When YbCo$_6$Ge$_6$ (P6/mmm) is calculated with r2SCAN meta-GGA, the total spin moment is 0.00 μB per formula unit.

When GdRh2H3 (R-3m) is calculated with r2SCAN meta-GGA, the net magnetic moment is 7.18 μB/formula unit.

When SrZnSb$_2$ (P4/nmm) is calculated with GGA-PBEsol, the total spin moment is 0.00 μB per formula unit.

We ran r2SCAN+rVV10 on molybdenum trioxide (Ama2) and found that its net moment per formula unit is 0.00 μB.

We ran HSE06 hybrid DFT on chalcopyrite AgInS2 (I-42d) and found that its net moment per formula unit is 0.00 μB.

We ran r2SCAN+U on Na$_2$FeO$_3$ (C2/c) and found that its net moment is 0.00 μB/formula unit.

When Fe5W(PO4)6 (P1) is calculated with r2SCAN+U, the magnetic moment is 12.00 μB per formula unit.

When CsLiPuTe$_3$ (Cmcm) is calculated with r2SCAN+rVV10, the net moment is 0.00 μB/formula unit.